Simulation summary

hexagonal Ni₁₂Gd₂As₇ (P6̄)
functional: DFT-r2SCAN
unit cell volume: 286.7 Å³
number of atoms in the cell: 21
volume per atom: 13.65 Å³

cubic GaCoPdHf (F4̄3m)
functional: DFT-HSE06
volume of the unit cell: 247.0 Å³
number of atoms in the cell: 16
volume per atom: 15.44 Å³

cubic CdLiSb (F4̄3m)
functional: r2SCAN+rVV10
volume of the conventional unit cell (12 atoms): 293.9 Å³

Y3Sc2In2N7 (I4/mmm)
functional: DFT-r2SCAN
volume of the unit cell: 372.0 Å³
number of formula units Z: 2
volume per atom: 13.28 Å³

tetragonal Zn₅Ni₄Mn (P4/mmm)
functional: DFT-r2SCAN
cell volume (Z = 1): 121.0 Å³
volume per atom: 12.10 Å³

monoclinic Zn₄SSeTe₂ (C2/m)
functional: vdW-DF2
cell volume: 387.0 Å³
number of formula units Z: 2

orthorhombic Sn₂ZrCaSi₂ (Imm2)
functional: DFT-PBE
unit cell volume: 286.1 Å³
number of formula units Z: 2

rhombohedral Ga₂In₂AsSb₃ (R3m)
functional: DFT-PBE
volume of the conventional unit cell (hexagonal axes): 756.9 Å³
number of formula units Z: 3
volume per atom: 31.54 Å³

sinoite (Si₂N₂O)
functional: DFT-PBEsol
unit cell volume: 241.6 Å³
number of formula units Z: 4
volume per atom: 12.08 Å³

monoclinic SrN₂H₆I₂ (C2/m)
functional: r2SCAN+rVV10
unit cell volume: 431.2 Å³
number of atoms in the cell: 22

trigonal Ga₄In₂P₃Sb₃ (P3m1)
functional: DFT-HSE06
volume of the conventional unit cell (12 atoms): 315.6 Å³

TaMo7 (P4/mmm)
functional: DFT-r2SCAN
conventional cell volume (8 atoms): 127.1 Å³

rhombohedral FeScBa₃O₆ (R3̄c)
functional: PBE+U
unit cell volume (hexagonal axes): 1046 Å³
number of atoms in the cell: 66

orthorhombic AgLi₃I₄ (Fmm2)
functional: DFT-HSE06
unit-cell volume: 1076 Å³
number of formula units Z: 4

hexagonal WHfN₂ (P6̄)
functional: DFT-PBE
unit cell volume: 140.0 Å³
number of formula units Z: 3

monoclinic Mo₁₅CdMg₈O₃₂ (Cm)
functional: r2SCAN+U
cell volume (Z = 2): 1359 Å³

RhNbI7 (C2/m)
functional: r2SCAN+rVV10
conventional cell volume: 1206 Å³
number of atoms in the cell: 36

monoclinic NiCoZr₂ (P2₁/m)
functional: MACE-MPA-0 (machine-learned potential)
volume of the unit cell (Z = 2): 132.9 Å³

monoclinic IrCo₃Se₈ (C2/m)
functional: r2SCAN+rVV10
unit-cell volume (24 atoms): 439.2 Å³
volume per atom: 18.30 Å³

orthorhombic ZnPt₃Sb₂ (Cmcm)
functional: r2SCAN+rVV10+SOC
unit cell volume: 457.6 Å³
number of formula units Z: 4
volume per atom: 19.07 Å³

tetragonal Co₄TaGe₆ (I4̄2m)
functional: DFT-PBEsol
cell volume V (22 atoms): 315.2 Å³

AgInAu2 (Pmm2)
functional: DFT-PBEsol
cell volume V: 73.10 Å³
number of atoms in the cell: 4
volume per atom: 18.27 Å³

hexagonal La2O3 (P-3m1)
functional: BLYP
conventional cell volume (Z = 1): 86.65 Å³

rhombohedral Al₃InPAs₃ (R3m)
functional: DFT-HSE06
cell volume V (hexagonal axes): 566.3 Å³
number of formula units Z: 3